Computed values

| Crystal | Symmetry | System | Method | Remark | Result |
|---|---|---|---|---|---|
| cesium scandium telluride (CsScTe2) | R-3m, no. 166 | - | r2SCAN+rVV10 shifted to the HSE06 gap | - | computed onset above band gap 0.63 eV; onset of direct absorption at 10 per μm 2.29 eV; direct absorption at 589 nm 0.00 per μm; efficiency of an ideal solar cell 0.5 μm thick by direct absorption 12.6 % |
| Ti2PtPd intermetallic | Cmmm, no. 65 | - | TM | - | density of states within about 0.2 eV of the Fermi level 1.085 states/eV per atom; mean Fermi velocity 3.780 10⁵ m/s |
| CsRbMgCrH6 | P3m1 | no spin | DFT (LDA) | - | volume 15.4 Å³ per atom |
| Mo2Ir3Zn intermetallic | P4/mmm, no. 123 | - | MACE-MPA-0 (machine-learned potential) | - | energy of formation -0.29 eV per atom |
| Mg6RhBi2 intermetallic | P-62m, no. 189 | - | DFT-r2SCAN | - | plasma frequency 4.24 eV; rms Fermi velocity 6.26 ×10⁵ m/s; resistivity times mean free path 17.9 ×10⁻¹⁶ Ω m²; lowest plasma frequency 4.10 eV; highest plasma frequency 4.51 eV; resistivity times mean free path along best axis 15.9 ×10⁻¹⁶ Ω m² |
| Im-3m Mo(110) on Fd-3m Ge(110) | - | - | r2SCAN+rVV10 | this method failed a lab check: work of separation | work of separation 3.47 J/m² |
| K2Cd2Ge2O7 | P-31m, no. 162 | - | DFT-HSE06 | - | computed band gap 3.67 eV |
| MoSeS | P-6m2, no. 187 | - | r2SCAN+rVV10 | - | mean electron mass 0.64 electron masses |
| Ca2CdAuZn4 | Pm | - | AM05 | - | density of states within about 0.4 eV of the Fermi level 0.504 states/eV per atom |
| Rh2Pt2Zn | C2/m | - | DFT-r2SCAN | - | states at the Fermi level per eV per atom of its element (Rh 4d) 1.33; states at the Fermi level per eV per atom of its element (Pt 5d) 0.71; states at the Fermi level per eV per atom of its element (Zn 3d) 0.017 |
| Fe3Pt2 | I4/mmm | - | DFT-r2SCAN | - | electrons per atom (filled shells, Fe 3d) 6.6; band centre from the Fermi level (filled shells, Fe 3d) -3.37 eV; electrons per atom (filled shells, Pt 5d) 9.0; band centre from the Fermi level (filled shells, Pt 5d) -3.94 eV |
| Sr2AuIn3 intermetallic | Fmmm, no. 69 | - | DFT-r2SCAN | - | energy of formation -0.63 eV per atom |